Task: estimate the r2SCAN+U result for Pa2NpO6 in P-3m1.
Answer: protactinium 6d density of states at the Fermi energy per eV per protactinium atom 0.041, protactinium 5f density of states at the Fermi energy per eV per protactinium atom 1.24, neptunium 6d density of states at the Fermi energy per eV per neptunium atom 0.030, neptunium 5f density of states at the Fermi energy per eV per neptunium atom 0.072 and oxygen 2p density of states at the Fermi energy per eV per oxygen atom 0.017

Q: What does GW (G0W0@r2SCAN) give for monoclinic Na₂ZrSe₃ in C2/m?
A: The calculated E_g (direct) is 2.76 eV, the spectral weight of the quasiparticle peak at the VBM is 0.76, the CBM quasiparticle weight Z is 0.76, the calculated E_g^SOC is 2.49 eV and the calculated E_g^dir (with SOC) is 2.73 eV.

Q: What does r2SCAN+rVV10 give for monoclinic AgBiO₂ in P2₁/m (at 300 K)?
A: The κ_L along a in a single 100 nm grain is 3.5 W/m·K, the b-axis lattice thermal conductivity of a single 100 nm grain is 4.3 W/m·K and the grain-interior phonon thermal conductivity parallel to c at 100 nm grain size is 2.3 W/m·K.

Q: What does r2SCAN+rVV10 give for cubic La₆FeBi₂ in Fm3̄m?
A: The lanthanum 5d density of states at the Fermi energy per eV per lanthanum atom is 0.65, the lanthanum 4f density of states at the Fermi energy per eV per lanthanum atom is 0.085, the iron 3d density of states at the Fermi energy per eV per iron atom is 0.20, the bismuth 6s density of states at the Fermi energy per eV per bismuth atom is 0.009 and the bismuth 6p density of states at the Fermi energy per eV per bismuth atom is 0.089.

Task: estimate the r2SCAN+rVV10 result for Ba5Bi2 in C2/c.
Answer: average Bader charge of Ba 0.79 e and average Bader charge of Bi -1.93 e

Task: estimate the r²SCAN result for Ba4Sr2Ca5 in Pbam.
Answer: D(E_F) 0.84 per eV per atom

Task: estimate the HSE06 result for orthorhombic W₃O₇F in Cmmm.
Answer: largest magnitude of the magnetisation integrated over one W-centred atomic sphere 0.54 Bohr magnetons

Q: What does r²SCAN give for rhombohedral Sr₃BiO₆ in R3̄?
A: The density of states within about 0.4 eV of the Fermi energy is 1.108 states/eV per atom.